First-principles data

Crystal; Space group; System; Functional; Remark; Result
BeSnP2; I-42d; holes; r²SCAN with spin–orbit coupling; -; highest power factor over relaxation time (with a coefficient of at least 100 microvolt per K, 300 K) 11 ×10¹⁰ W/(m K² s)
PbO (001)/Ru (0001) interface; -; -; r²SCAN+rVV10; this method failed a lab check: a work of adhesion's change between two substrates; "work of separation 1.15 J/m²; work of adhesion (at most twice the metal's surface energy) 1.15 J/m²; contact angle 130 degrees"
Mg4Ni; I4/m; -; r2SCAN; -; "permittivity at 633 nm (ε1) -10; permittivity at 633 nm (ε2) 32"
SnV(PO4)2; P2_1/m; -; r²SCAN+U; -; mean spins with what they induce (V) 3 μB
Li3CeY2Te6; C2/m; -; r²SCAN+rVV10; -; "distance to the next valence band of its spin 0.61 eV; distance to the valence top of the other spin 0.56 eV"
Li5MnCl8; Cmmm; -; r²SCAN+U; -; calculated least direct gap 0.86 eV
(111)-oriented Y6Al2N surface; Fm-3m; 16.4 Å film; r²SCAN+SOC; doubtful: it includes the strain energy of another functional's geometry; surface energy 1.10 J/m2
LaY2NC2; P-3m1; +2% biaxial strain in the (0001) plane, other dimensions held; r2SCAN; -; lowest optical phonon at the zone centre (negative if imaginary) 96.54 cm⁻¹
orthorhombic Si2N2O (110)/rhombohedral B6O (0001); -; -; r²SCAN+rVV10; -; "work of separation 2.79 J/m²; shortest distance across 1.50 Å; interface dipole -0.23 eV"
TaP2O7; Pa-3; -; HSE06; -; sizes of the largest moments within atomic spheres (Ta) 0.40 μB
K3MgH5; I4/mcm; -; r2SCAN; -; formation energy -0.30 eV/atom
LaY2As3; P-3m1; -; HSE06; -; calculated band gap 0.00 eV
Ca7Mg3; C2/m; -; r2SCAN; -; nearest neighbours (Ca–Mg) 3.40 Å
C14H22CoN4O12; P-1; -; r²SCAN+rVV10; -; "distance to the next valence band of its spin 0.11 eV; distance to the valence top of the other spin 0.42 eV"
Sr2Ir3PtSi4; P-4m2; -; r2SCAN; -; calculated band gap 0.00 eV
Heusler LuPd2In; -; -; r2SCAN; metallic, and in good metals electrons carry most of the heat; "bulk over shear modulus 3.00; longitudinal sound speed 3.98 km/s; transverse sound speed 1.91 km/s; mean sound speed 2.15 km/s; Debye temperature 242 K; minimum lattice thermal conductivity 0.62 W/(m K)"
GaB2N2As; P3m1; -; BEEF-vdW; -; volume 12.6 Å³/atom
Pt2FeNi2Si2; C2/m; -; HSE06; -; net magnetic moment 0.43 μB/atom
Tl3In2O5(OH)5; Pm; -; r²SCAN+rVV10; -; net magnetic moment 0.00 μB/atom
manganese mononitride (MnN); F-43m; -; r2SCAN; -; "elastic constant (C11) 193 GPa; elastic constant (C12) 139 GPa; elastic constant (C44) 48.8 GPa"
CuAu-ordered copper indium ditelluride; -; -; HSE06 with spin–orbit coupling; -; "undoped Seebeck coefficient (300 K) -610 μV/K; undoped Seebeck coefficient (600 K) -315 μV/K; undoped Seebeck coefficient (900 K) -218 μV/K"
AlN/Al0.0625Ga0.9375N on Al0.0625Ga0.9375N(0001); -; -; HSE06 with spin–orbit coupling; -; "electron barrier from the first layer into the second -1.29 eV; calculated first layer's gap 5.11 eV; calculated second layer's gap 3.36 eV"
Zr5Al; P4/mmm; -; r2SCAN; -; states at the Fermi level 1.08 per eV per atom
CaCrF5; C2/c; -; r²SCAN+U; -; net magnetic moment 0.00 μB/atom